crystal	symmetry	theory	result
AgAsF4	#123	r2SCAN	volume of the conventional unit cell (Z = 1) 78.52 Å³
SbB4Br4	#126	r2SCAN+rVV10	conventional cell volume 835.9 Å³; number of atoms in the cell 36
Sn2OFI	#67	SevenNet-l3i5+D3(BJ) (machine-learned potential)	cell volume 432.4 Å³; number of formula units Z 4
strontium zirconium tin carbide Sr3Zr3Sn2C2	#115	PET-MAD-S 1.6 (machine-learned potential)	cell volume 235.3 Å³; number of formula units Z 1
sodium tantalum niobium oxide Na3Ta2NbO9	#65	r2SCANh	unit cell volume 365.7 Å³; number of atoms in the cell 30; volume per atom 12.19 Å³
MgScIrRh	F-43m	PBEsol	unit cell volume (Z = 4) 246.2 Å³; volume per atom 15.39 Å³
beta-CrO(OH)	#31	r2SCAN+U	volume of the unit cell 62.56 Å³; number of atoms in the cell 8
Ru-Pd-Al-Ga compound RuPdAlGa	#47	PET-OMAD-S (machine-learned potential)	cell volume (4 atoms) 54.10 Å³
ReB2	P63/mmc	PET-OMAD-S (machine-learned potential)	cell volume V (Z = 4) 106.2 Å³
ordered W0.5Mo0.5S0.5Se1.5	#156	rVV10	volume of the unit cell (6 atoms) 124.3 Å³; volume per atom 20.72 Å³
SiSn	F-43m	CHGNet 0.3.0 (machine-learned potential)	unit cell volume (8 atoms) 222.3 Å³
Nb-Au compound Nb3Au	#129	PET-OMat-S (machine-learned potential)	conventional cell volume (Z = 2) 145.3 Å³; volume per atom 18.16 Å³